Calculated properties

compound, symmetry, method, surface energy per unit area [J/m²]
scheelite-type LiScF4 (114), -, r²SCAN, 0.58
Cu2Sb-type MnAlGe (100), -, GGA-PBEsol, 1.65
K2In7 (0001), #164, r²SCAN, 0.37
YRh2Si (0001), #194, r²SCAN, 1.84